DFT results

Compound; Space group; Functional; Result
trigonal W3TiN4; P3m1, No. 156; PBEsol; "unit cell volume 92.83 Å³; number of formula units Z 1"
monoclinic Ba2ZnO2Cl2; C2/m, No. 12; MACE-MPA-0 (machine-learned potential); "unit cell volume (14 atoms) 342.0 Å³; volume per atom 24.43 Å³"
monoclinic SrCoS2O8; C2/m, No. 12; LDA+U; "unit cell volume 293.9 Å³; number of atoms in the cell 24"
CsCl-type CsI; Pm-3m, No. 221; r2SCAN; "unit-cell volume 98.36 Å³; number of formula units Z 1"